Computed values

r2SCAN gives MgBi2O6 [C2/m, no. 12] a strong optical absorption onset E_onset at 10 μm⁻¹ of 1.994 eV, a reflectance at 589 nm of 20.36 %, an imaginary part of the refractive index at 589 nm of 0.524 and a 193 nm refractive index of 1.808. r2SCAN + SOC gives Ca6As2PCl3 [C2/m, no. 12] a spin-splitting energy ΔE (VB) of 0.00 meV, a VB spin-splitting coefficient α of 0.00 eV Å, a conduction-band spin splitting of 0.00 meV and a k-linear conduction-band spin-splitting coefficient of 0.00 eV Å. r2SCAN predicts that Au4In2SnBi [Fmmm] has a plasma frequency of 8.06 eV, an rms electron group velocity at E_F of 12.5 ×10⁵ m/s, an interconnect figure of merit ρλ of 10.0 ×10⁻¹⁶ Ω m², a smallest principal plasma frequency of 7.90 eV, a maximum plasma energy ħω_p of 8.25 eV and a resistivity–mean free path product along the best axis of 9.35 ×10⁻¹⁶ Ω m². r2SCAN predicts that a neutral Ta monovacancy (VTa) in Ta3W [R-3m, no. 166] (32-atom supercell, W-rich conditions) has a defect formation energy of 3.41 eV. r2SCAN gives Mg2Pt8Sb [P4/mmm, no. 123] a compression modulus of 194 GPa. r2SCAN predicts that BaAg6Sn6 [Immm, no. 71] has a density of states at the Fermi level with spin-orbit coupling of 0.32 per eV per atom. r2SCAN predicts that TiNb2O7 [P1, no. 1] has an electron DOS effective mass of 1.2 m0, an effective density of states for electrons at T = 300 K of 3.1e+19 cm^-3, a gap to the next-higher conduction band of 0.27 eV, a hole effective mass m_h* of 12 m0, a hole DOS mass m_dh of 9.8 m0 and a hole effective density of states (Nv) at 300 K of 7.7e+20 cm^-3. r2SCAN gives Cd2Os(CN)6 [P-31m, no. 162] (at T = 300 K) a cubic anharmonic force as a percentage of the harmonic force at classical thermal displacements of 15.